formula	symmetry	functional	result
NaIr(SO4)2	C2/m	r²SCAN	volume of the conventional unit cell (24 atoms) 293.8 Å³
AgInSi2AsP3	P1	r²SCAN	unit cell volume 170.8 Å³; number of formula units Z 1
MnAgIn2Te4	I-42m	HSE06	cell volume V (16 atoms) 564.5 Å³; volume per atom 35.28 Å³
InAlPAs	Pmn21	MACE-MPA-0 (machine-learned potential)	unit cell volume 198.4 Å³; number of formula units Z 2
La8Sc3Al4HfO24	P4/m	r²SCAN	conventional cell volume 483.6 Å³; number of atoms in the cell 40; volume per atom 12.09 Å³
TiSe2O6	P21/c	r²SCAN+D3(BJ)-ATM	unit-cell volume (Z = 2) 249.6 Å³
Ti2CoSb	P21/m	r²SCAN+rVV10	cell volume 134.3 Å³; number of atoms in the cell 8
rutile GeO2	P42/mnm	HSE06	volume of the unit cell 55.62 Å³; number of atoms in the cell 6; volume per atom 9.270 Å³
CoAg3	Pmm2	PBEsol	conventional cell volume (4 atoms) 60.89 Å³
HfGa2	P6/mmm	HISS	unit cell volume 51.54 Å³; number of formula units Z 1; volume per atom 17.18 Å³
BeAuF4	I4/mcm	r²SCAN+rVV10	unit cell volume (Z = 4) 330.0 Å³
Au2ZnSnS3Se	P1	AM05	unit cell volume (8 atoms) 179.8 Å³; volume per atom 22.47 Å³
Sr2HfGeO6	Fm-3m	PBE	cell volume (40 atoms) 507.9 Å³
Hf2TiCrC4	C2/m	PBEsol	conventional cell volume 170.3 Å³; number of atoms in the cell 16
Co5PtNi2	Cm	PET-OMat-S (machine-learned potential)	unit cell volume 185.3 Å³; number of formula units Z 2
ScPtP	Pnma	r²SCAN+rVV10	conventional cell volume 187.6 Å³; number of formula units Z 4